Within r²SCAN, SrIr₅Zn₇ (Imm2, No. 44) is found to have a states at Fermi level with spin-orbit coupling of 0.57 per eV per atom.

Within r²SCAN+rVV10, Sc3Sb2Te (Immm) is found to have a states at Fermi level with spin-orbit coupling of 0.38 per eV per atom.

CsCr3Te5 (C2/m) was studied in r²SCAN+rVV10, where its states at Fermi level with spin-orbit coupling equals 0.21 per eV per atom.

Within r²SCAN, MgHf3N4 (Pm-3m) is found to have a states at Fermi level with spin-orbit coupling of 0.14 per eV per atom and a cohesive energy with spin-orbit coupling of 6.69 eV/atom.